DFT results

According to PET-OMat-S (machine-learned potential), Al3CuAuNiZr3 (P-6, No. 174) has a formation energy of -0.59 eV per atom. At the r2SCAN+U+rVV10 level, CoCu2SbO5 (C2/m, No. 12) shows a magnetic moment of 0.00 μB per atom. According to r2SCAN+rVV10, LuGeTe3 (P-31m) has a field gradient Vzz (Lu) of -4.93 ×10²¹ V/m², a field gradient's asymmetry (Lu) of 0.00, a quadrupole coupling size (Lu) of 416 MHz, a highest NQR line (Lu) of 89.1 MHz, a field gradient Vzz (Ge) of -4.87 ×10²¹ V/m² and a field gradient's asymmetry (Ge) of 0.00. At the BLYP level, PbHf3 (Pm-3m, No. 221) shows a density of states within about 0.2 eV of the Fermi level of 1.013 states/eV per atom and a mean Fermi velocity of 2.908 10⁵ m/s. According to revPBE+D3, LaPd2As2 (I4/mmm) has a lattice constant a of 4.235 Å and a lattice constant c of 10.427 Å. According to r2SCAN meta-GGA, Cu2(OH)3Cl (P21/c) has an electron effective mass of 25.00 electron masses. According to r2SCAN meta-GGA, Zn2AgTi (Fm-3m, No. 225) has a plasma frequency of 2.77 eV, a rms Fermi velocity of 3.42 ×10⁵ m/s and a resistivity times mean free path of 23.9 ×10⁻¹⁶ Ω m². According to r2SCAN meta-GGA, RbYSe2O6 (Pnma, No. 62) has a shear modulus of 16.6 GPa, a Young's modulus of 41.8 GPa, a Poisson ratio of 0.26, a density of 4.04 g/cm³, a hydrostatic bulk modulus of 23.0 GPa and a universal anisotropy index of 2.8. At the r2SCAN meta-GGA level, Ba3W2O9 (R-3m) shows a bulk over shear modulus of 1.80, a longitudinal sound speed of 4.97 km/s, a transverse sound speed of 2.81 km/s, a mean sound speed of 3.12 km/s, a Debye temperature of 384 K and a minimum lattice thermal conductivity of 1.0 W/(m K). According to r2SCAN meta-GGA, a Te_Cl center (next to 6 Cs) in Ag2Cs3Cl3Br2 (Fmmm, No. 69) (sublattice concentration 1/9) (remark: doubtful) has a largest spin moment on one atom of 0.812 μB. According to r2SCAN meta-GGA, SrBiO2Br (Cmcm) has a percent change of axes for 1 percent of volume (a) of 0.20, a percent change of axes for 1 percent of volume (b) of 0.67 and a percent change of axes for 1 percent of volume (c) of 0.13. According to HSE06+SOC, holes in the valence band of lanthanum fluoride (Pmmn, No. 59) has a Seebeck coefficient at 900 K (doping 1e+18 per cm³) of 865 μV/K, a Seebeck coefficient at 900 K (doping 1e+19 per cm³) of 667 μV/K, a Seebeck coefficient at 900 K (doping 1e+20 per cm³) of 469 μV/K and a Seebeck coefficient at 900 K (doping 1e+21 per cm³) of 276 μV/K. At the HSE06 hybrid DFT level, a neutral H_i center in Cu2Pt3Ba (P6/mmm, No. 191) (vs. pure elements, 36 atoms/cell) (remark: doubtful: it includes the strain energy of another functional's geometry) shows a formation energy of 0.06 eV. According to r2SCAN+rVV10, Ga2NaKI4 (P2/m, No. 10) has an energy above hull of 117 meV/atom, a cohesive energy of 2.64 eV/atom, a density of 4.02 g/cm³ and a formation energy with spin-orbit coupling of -0.886 eV/atom. At the r2SCAN meta-GGA level, TaPb2ScO6 (I4/m, No. 87) shows a volume of 13.4 Å³ per atom. At the SevenNet-0 (machine-learned potential) level, Al3AuNi2Y3 (P-62m, No. 189) shows a formation energy of -0.66 eV per atom. According to GGA-PBEsol, strontium stannate (Cmcm, No. 63) has a lowest optical phonon at the zone centre (negative if imaginary) of 88.56 cm⁻¹, a mean electronic relative permittivity of 4.372 and a long-wavelength refractive index (mean over directions) of 2.091. At the r2SCAN meta-GGA level, ordered Ta2.5Nb2.5Ir (C2/m, No. 12) shows a resistivity times mean free path along worst axis of 15.9 ×10⁻¹⁶ Ω m². According to HISS, AuNi3 (Pm-3m) has a magnetic moment of 0.63 μB per atom. In the lab, Ni0.75Au0.25 (alloy, Fm-3m) shows a saturation moment per atom of 0.32 μB (quenched solid solution, from saturation magnetisation extrapolated to 0 K). According to r2SCAN meta-GGA, InRhSm (P-62m, No. 189) (remark: metallic, and in good metals electrons carry most of the heat) has a bulk over shear modulus of 3.12, a longitudinal sound speed of 3.96 km/s, a transverse sound speed of 1.88 km/s, a mean sound speed of 2.11 km/s, a Debye temperature of 225 K and a minimum lattice thermal conductivity of 0.55 W/(m K). At the HSE06+SOC level, electrons as charge carriers in IrBiCa2O8 (Cmmm, No. 65) (remark: The electrons are so heavy that they may hop rather than move in bands, which the calculation assumes) shows a highest power factor over relaxation time (300 K) of 14 ×10¹⁰ W/(m K² s), a highest power factor over relaxation time (600 K) of 11 ×10¹⁰ W/(m K² s) and a highest power factor over relaxation time (900 K) of 8.6 ×10¹⁰ W/(m K² s). According to r2SCAN meta-GGA, the (11-20) surface of Zn2CdMgTe4 (P3m1, No. 156) (film thickness 6.6 Å) has a surface ionization energy of 5.82 eV. At the r2SCAN meta-GGA level, EuIrIn4 (Cmcm) shows an elastic constant (C11) of 119 GPa, an elastic constant (C12) of 36.9 GPa, an elastic constant (C13) of 63.8 GPa, an elastic constant (C22) of 118 GPa, an elastic constant (C23) of 46.2 GPa and an elastic constant (C33) of 88.8 GPa. At the r2SCAN meta-GGA level, Zn4Au3Ag (R-3m, No. 166) shows a theoretical band gap with spin-orbit coupling of 0.00 eV.